Formula  Symmetry  Functional  Result
Ge2NiPt  #31  PBE  conventional cell volume 124.8 Å³; number of atoms in the cell 8
AlBi2In5P4  #156  r2SCAN+D4  conventional cell volume 339.3 Å³; number of atoms in the cell 12
AlMoN3Zr  #107  r2SCAN  conventional cell volume (Z = 2) 123.1 Å³; volume per atom 10.26 Å³
BaLa2Sn2Se  Pmmn  r2SCAN+rVV10  conventional cell volume (12 atoms) 398.0 Å³
BaO6SiTe  #149  HSE06  conventional cell volume (Z = 1) 124.9 Å³
Ag2AlF6Li  #225  PBEsol  conventional cell volume 443.8 Å³; number of formula units Z 4; volume per atom 11.10 Å³
cubic Sn3Y  -  optB88-vdW  conventional cell volume (Z = 1) 109.6 Å³
Hg3SSe2  #9  Stillinger-Weber (force field)  conventional cell volume 650.2 Å³; number of atoms in the cell 24
BeCu3O4  P-43m  SevenNet-0 (machine-learned potential)  conventional cell volume 82.28 Å³; number of atoms in the cell 8
Ca2SeTe  #166  PBEsol  conventional cell volume (hexagonal axes) 337.2 Å³; number of formula units Z 3
Cs2PdTe2  #71  SevenNet-l3i5+D3(BJ) (machine-learned potential)  conventional cell volume (Z = 2) 376.5 Å³; volume per atom 37.65 Å³
Pb2Ag2SeTeF2  P4mm  PBE0  conventional cell volume 172.8 Å³; number of atoms in the cell 8
Zn6Se3TeS2  P2  r2SCAN  conventional cell volume (Z = 1) 245.7 Å³
H2HfLu2O4  #164  r2SCAN  conventional cell volume (9 atoms) 102.8 Å³
PbS4Sn  #14  HSE06  conventional cell volume 324.8 Å³; number of formula units Z 2; volume per atom 27.07 Å³
Ag5H4Pt2  #123  r2SCAN+D4  conventional cell volume (11 atoms) 137.9 Å³
CSiTaW  #156  PBEsol  conventional cell volume 51.84 Å³; number of formula units Z 1
AtBr3K4  #65  r2SCAN+rVV10  conventional cell volume (16 atoms) 604.6 Å³; volume per atom 37.79 Å³
LiMgO4Sb  #91  r2SCAN  conventional cell volume (Z = 4) 312.5 Å³
Mg3Se2Te  #156  SevenNet-0 (machine-learned potential)  conventional cell volume (Z = 1) 175.3 Å³; volume per atom 29.22 Å³
Pb4SnTe5  #166  r2SCAN+rVV10  conventional cell volume (hexagonal axes) 1011 Å³; number of atoms in the cell 30; volume per atom 33.70 Å³
Hg2SSe  Cm  LDA  conventional cell volume 422.6 Å³; number of atoms in the cell 16; volume per atom 26.41 Å³
Mg6SiSn  Amm2  r2SCAN+SOC  conventional cell volume 339.4 Å³; number of formula units Z 2; volume per atom 21.21 Å³
AsGeSbSe5  #19  r2SCAN+rVV10  conventional cell volume 851.2 Å³; number of atoms in the cell 32; volume per atom 26.60 Å³